DFT results

Formula; Space group; Theory; N(E_F) [per eV per atom]
CoRhS4; P21/c; r2SCAN; 0.23
In5Ga3; Cmmm; r2SCAN; 0.41